DFT results

half-Heusler MgAuSn (2 1 1) in F-43m by r²SCAN -> γ_surf 1.0 J/m²